Simulation summary

According to r2SCAN+rVV10, harmonic, at constant volume, lithium holmium fluoride (LiHoF4) in No. 125 has an isochoric heat capacity at 298 K from r2SCAN harmonic lattice dynamics of 124.8 J/(mol K).

At the PET-MAD, harmonic (on a structure that the potential relaxed and DFT didn't) level, GaInSrTe4 in No. 23 (element: Sr) shows an edge ratio ν_high/ν_low of the lowest-lying vibrational band gap predicted by an ML potential (1 for a gapless spectrum) of 1.06, a zero-point energy from a machine-learned potential of 19.3 meV/atom, a MLIP vibrational entropy S_vib at 298 K of 324.8 J/(mol K), a MLIP harmonic C_V(298 K) of 170.1 J/(mol K), a Sr-projected average phonon frequency ⟨ω⟩ (ML potential) of 78 1/cm and a single-axis rms vibrational amplitude of strontium at 298 K with a machine learning interatomic potential of 0.146 Å.